karrooite (MgTi2O5) was studied in r²SCAN, where its elastic compliance S11 at 0 K equals 4.47 1/TPa, its elastic compliance S22 at 0 K equals 4.77 1/TPa, its elastic compliance S33 at 0 K equals 4.58 1/TPa, its elastic compliance S12 at 0 K equals -1.99 1/TPa, its elastic compliance S13 at 0 K equals -1.17 1/TPa and its elastic compliance S23 at 0 K equals -0.82 1/TPa. AgCu2PS4 (Pmn21) was studied in r²SCAN, where its elastic compliance S11 at 0 K equals 14.0 1/TPa, its elastic compliance S22 at 0 K equals 13.5 1/TPa, its elastic compliance S33 at 0 K equals 8.91 1/TPa, its elastic compliance S12 at 0 K equals -6.29 1/TPa, its elastic compliance S13 at 0 K equals -3.16 1/TPa and its elastic compliance S23 at 0 K equals -2.06 1/TPa. Within r²SCAN, ilmenite-type ZnGeO3 (R-3) is found to have a S11 + S12 at 0 K of 2.14 1/TPa, an elastic compliance S13 at 0 K of -0.77 1/TPa and an elastic compliance S33 at 0 K of 4.21 1/TPa.